r2SCAN, quasi-harmonic to first order predicts that Ag2ZnSiTe4 (space group I-4) has a coefficient of linear thermal expansion parallel to c at 300 K from DFT with the r2SCAN functional of -1.6 ×10⁻⁶ K⁻¹.